According to DFT-r2SCAN, Fe3PdAs8 [P2/m] has a ΔHf of -0.18 eV per atom.
At the DFT-r2SCAN level, a dilute Si solute in Y3Rh [Pnma] (remark: it replaces Rh) shows a solution energy at the solubility limit of 0.36 eV and a ΔV on adding the solute of 5.5 Å³ per solute atom.
At the DFT-PBEsol level, cubic Ag [Fm-3m] (uniaxial [111] strain of -0.8%) shows an ab-plane ρ × λ of 8.389 10⁻¹⁶ Ω m², a c-axis resistivity–mean free path product of 8.327 10⁻¹⁶ Ω m², a strain energy of 0.423 meV/atom and a uniaxial stress (tension positive) of -1.165 GPa.
According to DFT-PBEsol, tetragonal W4Co8Ni3Pt [I4/mmm] has a ΔHf of -0.05 eV per atom.
At the DFT-r2SCAN level, tetragonal CaIr2Ge2 [P4/nmm] shows a mean atoms-in-molecules (AIM) charge on Ca of 1.45 e, a mean atoms-in-molecules (AIM) charge on Ir of -1.09 e and a mean atoms-in-molecules (AIM) charge on Ge of 0.36 e.
At the DFT (LDA) level, orthorhombic ordered Ga0.8Al0.2P0.6Sb0.4 [Imm2] shows a calculated bandgap energy of 0.46 eV.
According to DFT-r2SCAN, tetragonal CaNi4In6 [I-42m] has a crystallographic density Dx of 7.57 g/cm^3, a formation energy with respect to competing phases of 20 meV/atom, a cohesion energy of 3.49 eV per atom and a Fermi-level density of states of 0.50 per eV per atom.
According to r2SCAN+U, monoclinic Sr2NiPaO6 [C2/m] has an absolute value of the spin moment μS at the Ni site (SOC included) of 1.04 μ_B and a net spin moment with SOC of 1.01 μB per formula unit.
Measurements on FeO(OH) (goethite, Pnma) find a thermal conductivity of 2.91 W/(m K) (polycrystal, 298 K). At the r2SCAN+U level, ε-FeO(OH) [Pmn2_1] (300 K) shows a κ_lat of 13 W/m·K, an isotopically pure lattice thermal conductivity of 13 W/m·K, a lattice thermal conductivity including grain-boundary scattering (100 nm grains) of 8.8 W/m·K, a lattice contribution to the thermal diffusivity of 4.4 mm²/s, a CV/V of 3.04 MJ/(m³ K) and a Cv-weighted anharmonic phonon linewidth as % of frequency of 1.5.
At the r2SCAN+rVV10 level, orthorhombic CoB(210)/fcc Cu(111), fit 4 shows an ideal work of separation (W_sep) of 3.49 J/m^2, a shortest distance across the interface of 1.99 angstrom and a ΔΦ (CoB relative to Cu) of 0.447 eV.
At the DFT-r2SCAN level, tetragonal LaAg2As2 [I4/mmm] shows an unscreened Drude ħω_p of 4.38 eV, a minimum unscreened plasma energy over polarizations of 3.12 eV, a lowest plasmon frequency of 11.96 eV, a solar absorptance of an opaque sample of 50 % and an energy width ΔE of the hyperbolic window of 0.00 eV.
At the r2SCAN50 level, rhombohedral ordered Cd0.2Hg0.6Zn0.2S [R3m] (under 1.5 GPa pressure) shows a calculated Eg^dir of 3.386 eV.